DFT results

Mg6SeS5 (space group C2/m), (10-1) surface, ending in Mg6SeS5 over Mg6SeS5 by r2SCAN => Mg surface-atom displacement along the outward normal, referenced to the slab center -0.12 Å, S surface-atom displacement along the outward normal, referenced to the slab center 0.05 Å, Se surface-atom displacement along the outward normal, referenced to the slab center 0.21 Å
Ba(OH)Br (space group Pnma), (001) surface, ending in Br over BaH by r2SCAN => Br surface-atom displacement along the outward normal, referenced to the slab center -0.07 Å
Rb4Au7Sn2 (space group R-3m), (01-12) surface, ending in Au over 2 Rb by r2SCAN => Au surface-atom displacement along the outward normal, referenced to the slab center -0.08 Å
ordered Hf0.5Zr0.5O2(100) slab (space group Cmmm), top layer O, then HfZrO2 by r2SCAN => O surface-atom displacement along the outward normal, referenced to the slab center 0.03 Å
LuCuO2(11-20) slab (space group R-3m), top layer LuCuO2, then LuCuO2 by r2SCAN => Lu surface-atom displacement along the outward normal, referenced to the slab center -0.19 Å, O surface-atom displacement along the outward normal, referenced to the slab center -0.10 Å, Cu surface-atom displacement along the outward normal, referenced to the slab center -0.16 Å
Ag6VF12 (space group R-3), (11-20) surface, ending in Ag over F and AgF by r2SCAN => Ag surface-atom displacement along the outward normal, referenced to the slab center -1.25 Å
titanium trichloride(001) slab (space group C2/c), top layer 3 Cl, then 2 Ti, pattern: 1 of 2 that end so by r²SCAN+U+rVV10 => Cl surface-atom displacement along the outward normal, referenced to the slab center 0.02 Å
Cs4B9S9 (space group P-1), (100) surface, ending in Cs3S over S by r2SCAN => S surface-atom displacement along the outward normal, referenced to the slab center -0.16 Å
magnesium cyanamide(11-20) slab (space group R-3m), top layer MgCN2, then MgCN2 by r2SCAN => Mg surface-atom displacement along the outward normal, referenced to the slab center -0.23 Å, N surface-atom displacement along the outward normal, referenced to the slab center 0.02 Å, C surface-atom displacement along the outward normal, referenced to the slab center 0.04 Å
NH4NaMnP2O7·3H2O(010) slab (space group Cc), top layer H, then 2 H by r²SCAN+U => H surface-atom displacement along the outward normal, referenced to the slab center 0.30 Å
WSi2O6(11-1) slab (space group C2/c), top layer O, then Si by r²SCAN+U => O surface-atom displacement along the outward normal, referenced to the slab center -0.20 Å
spinel magnesium scandium selenide(110) slab (space group Fd-3m), top layer half a layer of Se, then half a layer of Sc, half a layer of Se and MgScSe2 by r2SCAN => Se surface-atom displacement along the outward normal, referenced to the slab center 0.12 Å